Computed values

With DFT (r2SCAN), we obtain for HfZrSe4 (space group P-4m2) a unit cell volume of 143.7 Å³ and a number of formula units Z of 1.
With rev-vdW-DF2, we obtain for AlGaGe2S6 (space group P312, no. 149) a unit cell volume of 205.5 Å³ and a number of formula units Z of 1.
Calculations on LiAuS2 (space group C2/m) with hybrid DFT (HSE06) yield a unit cell volume of 155.1 Å³ and a number of formula units Z of 2.
With DFT (PBE), we obtain for Tm4Mn3Al16 (space group P4/mmm, no. 123) a unit cell volume of 411.9 Å³, a number of formula units Z of 1 and a volume per atom of 17.91 Å³.
Calculations on AgGaSeTe (space group Fmmm, no. 69) with DFT (PBE) yield a unit cell volume of 794.5 Å³ and a number of formula units Z of 8.
Calculations on La2ScAl (space group P4mm, no. 99) with DFT (r2SCAN) yield a unit cell volume (Z = 1) of 115.0 Å³.
Calculations on La2Zn2CdGa2 (space group C2/m, no. 12) with HSE12 yield a unit cell volume of 319.9 Å³, a number of formula units Z of 2 and a volume per atom of 22.85 Å³.
Calculations on K2Ba6CuTa3Nb6O30 (space group P2/m, no. 10) with DFT (r2SCAN) yield a unit cell volume (Z = 1) of 733.4 Å³.
With PET-MAD-S 1.6 (machine-learned potential), we obtain for Ti3ZrNb2GeSi2 (space group Amm2, no. 38) a unit cell volume of 298.8 Å³, a number of formula units Z of 2 and a volume per atom of 16.60 Å³.
With DFT (PBE), we obtain for TaCuAl2 (space group I4/mmm, no. 139) a unit cell volume of 124.8 Å³ and a number of formula units Z of 2.
Calculations on NaTi2BiO6 (space group R3, no. 146) with DFT-LDA yield a unit cell volume (hexagonal axes, 30 atoms) of 338.7 Å³.
With DFT (r2SCAN), we obtain for BaGa2 (space group Fd-3m, no. 227) a unit cell volume (24 atoms) of 597.5 Å³.
Calculations on Ca4Te3Se (space group Pm-3m, no. 221) with DFT-LDA yield a unit cell volume of 231.3 Å³, a number of formula units Z of 1 and a volume per atom of 28.91 Å³.
With DFT (PBE), we obtain for AgCuIn2Se4 (space group I-4) a unit cell volume of 433.1 Å³ and a number of atoms in the cell of 16.
Calculations on MnFeAs2O6 (space group Cm, no. 8) with MACE-MPA-0 (machine-learned potential) yield a unit cell volume of 273.4 Å³ and a number of formula units Z of 2.
Calculations on RbTlO2 (space group R-3m, no. 166) with PET-OMAD-S (machine-learned potential) yield a unit cell volume (hexagonal axes) of 199.4 Å³ and a number of atoms in the cell of 12.
Calculations on Ga2B2N2SbAs (space group Cm, no. 8) with HISS yield a unit cell volume (16 atoms) of 216.3 Å³.
Calculations on avogadrite (potassium tetrafluoroborate) (space group Pnma, no. 62) with DFT (r2SCAN) yield a unit cell volume of 321.8 Å³ and a number of formula units Z of 4.
With DFT (PBEsol), we obtain for GeSiCSn (space group P3m1, no. 156) a unit cell volume (4 atoms) of 73.38 Å³.
Calculations on SrAg3 (space group R-3m, no. 166) with DFT (r2SCAN) yield a unit cell volume (hexagonal axes) of 301.0 Å³ and a number of atoms in the cell of 12.
With r2SCAN+rVV10, we obtain for MgV2O2F8 (space group C2/m, no. 12) a unit cell volume (Z = 2) of 358.6 Å³.
With DFT (PBEsol), we obtain for Mg3ZnTi2O8 (space group R-3m, no. 166) a unit cell volume (hexagonal axes, 42 atoms) of 443.0 Å³ and a volume per atom of 10.55 Å³.
With DFT (r2SCAN), we obtain for cadmium sulfide (space group I4/m, no. 87) a unit cell volume (Z = 8) of 484.3 Å³.
Calculations on NiAuPb2 (space group P-3m1) with DFT (PBEsol) yield a unit cell volume (Z = 1) of 85.42 Å³.
With r2SCAN+rVV10, we obtain for TlAgTeO3 (space group Iba2) a unit cell volume of 833.3 Å³, a number of atoms in the cell of 48 and a volume per atom of 17.36 Å³.
Calculations on TaNbCu3Al3 (space group P4mm) with DFT (PBEsol) yield a unit cell volume of 115.9 Å³ and a number of atoms in the cell of 8.
Calculations on Sn2ZrTiO6 (space group P4mm) with DFT (PBEsol) yield a unit cell volume of 133.7 Å³, a number of atoms in the cell of 10 and a volume per atom of 13.37 Å³.
Calculations on Rh3Mg2In (space group P4/mmm, no. 123) with r2SCAN+D3(BJ) yield a unit cell volume of 90.32 Å³, a number of formula units Z of 1 and a volume per atom of 15.05 Å³.
Calculations on SrTi2Bi2O (space group P4/mmm, no. 123) with DFT (PBEsol) yield a unit cell volume of 134.0 Å³ and a number of formula units Z of 1.
Calculations on SnGeS4 (space group I41/a, no. 88) with MACE-MPA-0+D3(BJ) (machine-learned potential) yield a unit cell volume (24 atoms) of 566.5 Å³ and a volume per atom of 23.61 Å³.
With PW91, we obtain for Sc9B3InSn2 (space group P-3m1, no. 164) a unit cell volume of 303.4 Å³ and a number of formula units Z of 1.
Calculations on LaMn2AsF4 (space group Pmmm, no. 47) with r2SCAN+U yield a unit cell volume of 170.6 Å³ and a number of atoms in the cell of 8.